Ba<sub>2</sub>CaB<sub>6</sub>O<sub>12</sub> [R-3] by HSE06 -> magnetic moment per formula unit 0.00 μB
CoSiP<sub>3</sub> [P2<sub>1</sub>] by r²SCAN -> net magnetic moment 0.00 μB per formula unit
Nb3CrP3 [Cmcm] by GGA-PBE (remark: another spin order may be lower) -> total magnetic moment 2.43 μB/formula unit
thallium bismuth selenide (TlBiSe<sub>2</sub>) [R-3m] by r2SCAN+rVV10 -> total magnetic moment 0.00 μB/formula unit
NaSn<sub>2</sub>As<sub>2</sub> [R-3m] by optB86b-vdW -> total magnetic moment per formula unit 0.00 μB
Nb<sub>6</sub>Ni<sub>7</sub>Ga<sub>6</sub> [P3m1] by GGA-PBE -> total magnetic moment 0.00 μB/formula unit
Hf2TcRh [P4/mmm] by r²SCAN -> total magnetic moment 0.00 μB per formula unit
BaB2Se4 [Cccm] by r²SCAN -> magnetic moment 0.00 μB/formula unit
Cs<sub>2</sub>Ni(CO<sub>3</sub>)<sub>2</sub> [C2/m] by GGA-PBE -> net moment per formula unit 0.00 μB
potassium ferrite (KFeO<sub>2</sub>) [Pna2<sub>1</sub>] by PBE+U -> total magnetic moment per formula unit 0.00 μB
KNaRuCl<sub>6</sub> [P-31c] by r2SCAN+rVV10 -> magnetic moment 0.00 μB per formula unit
ScCo2Ag [P4/mmm] by SCAN+rVV10 (remark: doubtful: it relaxed to a cell whose proportions differ from the given one's by over 8%; another spin order may be lower) -> magnetic moment 2.29 μB per formula unit
TiCo<sub>7</sub>Ni [Imm2] by GGA-PBEsol (remark: another spin order may be lower) -> magnetic moment 9.41 μB per formula unit
Ti3Mn3FePd9 [P-3m1] by r²SCAN (remark: the magnetic order is undecided) -> total spin moment 0.00 μB per formula unit
A-type holmia by HISS (remark: not the ground state) -> total spin moment per formula unit 8.0 μB
Fe3CoPtNi7 [Pmm2] by GGA-PBEsol (remark: another spin order may be lower) -> net moment 14.96 μB/formula unit